DFT results

Negative charge carriers (e⁻) in TbAuGe (terbium gold germanide) in P63mc, hexagonal was studied in r2SCAN + spin-orbit coupling (remark: The undoped crystal's own electrons and holes change the coefficient by 10 μV/K or more up to 10²¹ per cm³ at 300 K, up to 10²¹ at 600 K and up to 10²¹ at 900 K, and the second set's often at heavier doping and lower temperature too. Those values hang on the overlap, and on giving electrons and holes the same relaxation time. r2SCAN can close a real gap. In the DFT code and without spin-orbit coupling, HSE06 gives these bands no gap), where its thermoelectric power at 300 K and a carrier density of 1e+18 cm⁻³ equals -32 μV K⁻¹, its thermoelectric power at 300 K and a carrier density of 1e+19 cm⁻³ equals -34 μV K⁻¹, its thermoelectric power at 300 K and a carrier density of 1e+20 cm⁻³ equals -45 μV K⁻¹ and its thermoelectric power at 300 K and a carrier density of 1e+21 cm⁻³ equals -64 μV K⁻¹.
Within HSE06 + spin-orbit coupling, electrons in SrZnBi2 in I4/mmm is found to have a thermoelectric power at 300 K and a carrier density of 1e+18 cm⁻³ of -6 μV K⁻¹, a thermoelectric power at 300 K and a carrier density of 1e+19 cm⁻³ of -10 μV K⁻¹, a thermoelectric power at 300 K and a carrier density of 1e+20 cm⁻³ of -43 μV K⁻¹ and a thermoelectric power at 300 K and a carrier density of 1e+21 cm⁻³ of -54 μV K⁻¹.